Calculated properties

Task: estimate the DFT-LDA result for VCr2N3 (space group P-6m2).
Answer: cell volume V 46.94 Å³, number of atoms in the cell 6 and volume per atom 7.822 Å³

Task: estimate the optB88-vdW result for Sc2GaY3N6 (space group Cm).
Answer: cell volume V 318.6 Å³ and number of formula units Z 2